tetragonal CsCaFe₄P₄ [P4/mmm, no. 123] / r2SCAN / volume of the unit cell (Z = 1) 183.8 Å³
trigonal Ag₃FeCl₆ [P3̄1c, no. 163] / r2SCAN+rVV10 / volume of the unit cell (Z = 2) 439.8 Å³ / volume per atom 21.99 Å³
orthorhombic TiMo [Amm2, no. 38] / r2SCAN / volume of the unit cell (Z = 8) 254.7 Å³
monoclinic Cu₅Au [C2/m, no. 12] / HSE06 / volume of the unit cell 156.2 Å³ / number of formula units Z 2
tetragonal Nb₂MoAu [P4/mmm, no. 123] / r2SCAN / volume of the unit cell 68.95 Å³ / number of formula units Z 1
trigonal InAl₅As₆ [P3m1, no. 156] / PBEsol / volume of the unit cell 285.0 Å³ / number of formula units Z 1 / volume per atom 23.75 Å³
tetragonal TaRh₂Al [P4/mmm, no. 123] / PBEsol / volume of the unit cell (Z = 1) 57.00 Å³
tetragonal CaBeSi₂S₆ [I4/mcm, no. 140] / r2SCAN+rVV10 / volume of the unit cell (40 atoms) 842.8 Å³
trigonal gallium selenide [P3̄m1, no. 164] / r2SCAN+D4 / volume of the unit cell 98.92 Å³ / number of atoms in the cell 4
tetragonal Li₂Zn₅TiS₈ [P4̄, no. 81] / r2SCAN / volume of the unit cell 319.5 Å³ / number of atoms in the cell 16 / volume per atom 19.97 Å³
orthorhombic In₃Ga₂P₅ [Imm2, no. 44] / r2SCAN / volume of the unit cell 468.5 Å³ / number of atoms in the cell 20
cubic aluminum monoselenide [Fm3̄m, no. 225] / LDA / volume of the unit cell 154.8 Å³ / number of atoms in the cell 8
cubic Ni₆BBi₂ [Fm3̄m, no. 225] / PET-OMat-S (machine-learned potential) / volume of the unit cell 479.2 Å³ / number of formula units Z 4 / volume per atom 13.31 Å³
orthorhombic ScRu₂SiC [Cmcm, no. 63] / r2SCAN / volume of the unit cell (Z = 4) 282.2 Å³
hexagonal Zr₂Co₃Al [P6₃/mmc, no. 194] / r2SCAN / volume of the unit cell 174.1 Å³ / number of formula units Z 2 / volume per atom 14.51 Å³
tetragonal Hf₃NbOs₄ [I4/mmm, no. 139] / r2SCAN / volume of the unit cell (16 atoms) 268.0 Å³
monoclinic CrTa₄ZrB₆ [P2/m, no. 10] / MACE-MPA-0 (machine-learned potential) / volume of the unit cell (12 atoms) 143.3 Å³ / volume per atom 11.94 Å³
cubic UV₂ [Fd3̄m, no. 227] / PBEsol / volume of the unit cell (Z = 8) 372.9 Å³
tetragonal indium monotelluride / HSE06 / volume of the unit cell (16 atoms) 528.7 Å³
hexagonal InCoS₂ [P6₃/mmc, no. 194] / MACE-MPA-0 (machine-learned potential) / volume of the unit cell 154.7 Å³ / number of formula units Z 2
triclinic Ca₂(Se₂O₅)(SeO₃) [P1̄, no. 2] / r2SCAN / volume of the unit cell 391.6 Å³ / number of formula units Z 2
tetragonal MgZnGa [I4mm, no. 107] / r2SCAN / volume of the unit cell 106.2 Å³ / number of atoms in the cell 6 / volume per atom 17.69 Å³
monoclinic tin dioxide [C2/c, no. 15] / PBEsol / volume of the unit cell (Z = 8) 386.1 Å³ / volume per atom 16.09 Å³
orthorhombic Sr₂SnTiO₆ [Amm2, no. 38] / rigid-ion Morse (force field) (remark: doubtful) / volume of the unit cell 255.6 Å³ / number of atoms in the cell 20 / volume per atom 12.78 Å³